DFT results

DFT-r2SCAN gives the (10$\bar{1}$2) surface of Zr$_4$SiC$_2$ (space group P6$_3$/mmc, #194) a surface energy of 1.89 J/m2. DFT-HSE06 predicts that the (100) surface of K$_2$TlPO$_4$ (space group Imm2, #44) (thickness t = 5.7 Å) has a surface energy of 0.27 J/m2. DFT-r2SCAN predicts that the (20-1) surface of LiCu7Ga8O16 (space group C2/m) has a surface energy of 0.84 J/m2. r2SCAN+rVV10 gives the (107) surface of TlBaAg$_2$Te$_4$ (space group I4mm, #107) a surface energy of 0.46 J/m2. DFT-r2SCAN predicts that the (010) surface of Ca$_3$Cu$_4$Si$_4$ (space group Immm, #71) has a surface energy of 1.24 J/m2. DFT-PBEsol gives the (21-30) surface of SrPtAg4 (space group P-6m2) a surface energy of 1.05 J/m2. DFT-r2SCAN predicts that the (100) surface of BaCuBiAs (space group P4/nmm) (10.9 Å film) (remark: doubtful: it includes the strain energy of another functional's geometry) has a surface energy of 0.58 J/m2. r2SCAN+rVV10 predicts that the (311) surface of spinel CdSc$_2$Se$_4$ has a surface energy of 0.74 J/m2.